{"compound": "monoclinic CoLi2GeO4", "space_group": "Pc", "method": "r2SCAN+U", "Neel temperature [K]": 6.4, "mean field temperature [K]": 11, "Curie Weiss temperature [K]": -6.7, "magnon bandwidth [meV]": 2.3, "fastest magnon speed [km/s]": 1.2, "slowest magnon speed [km/s]": 0.44, "observed": "CoLi2GeO4 (phase not stated): Néel temperature = 13.5 K"}
{"compound": "cubic SnPu3H", "space_group": "Pm-3m", "method": "r²SCAN", "electrons per atom (filled shells, Sn 5p)": 2.5, "band centre from the Fermi level (filled shells, Sn 5p) [eV]": -2.16, "electrons per atom (filled shells, H 1s)": 0.9, "band centre from the Fermi level (filled shells, H 1s) [eV]": -5.62}
{"compound": "SOI2", "space_group": "P21/m", "method": "rVV10", "theoretical band gap [eV]": 0.92}
{"compound": "rhombohedral Si5O25P6", "space_group": "R-3", "system": "C-for-O substitution, 18f position, fractional coordinates 0.08, 0.87, 0.14, synthesis conditions most favouring the defect", "method": "r2SCAN with HSE06 band edges", "formation energy with Fermi level in mid gap [eV]": 4.66}
{"compound": "triclinic TiCa4N4", "space_group": "P-1", "system": "Li-for-Ca substitution, 2i site at (0.26, 0.77, 0.52)", "method": "r2SCAN with HSE06 band edges", "remark": "further charges may be stable", "unpaired electrons (charge +1)": 0.00, "unpaired electrons (charge 0)": 1, "unpaired electrons (charge -1)": 0.00}
{"compound": "tetragonal PtFe2CrN", "space_group": "P4/mmm", "method": "r²SCAN", "bulk modulus [GPa]": 182}
{"compound": "tetragonal PtPdRhFe", "space_group": "I-4m2", "method": "r²SCAN", "nearest neighbours (Fe–Rh) [Å]": 2.71, "nearest neighbours (Pd–Pt) [Å]": 2.71}
{"compound": "Ba2Pd6AlB", "space_group": "R-3m", "method": "r²SCAN", "colour CIELAB (L*)": 76, "colour CIELAB (a*)": 2, "colour CIELAB (b*)": 0.00, "colour CIELAB (C*)": 2}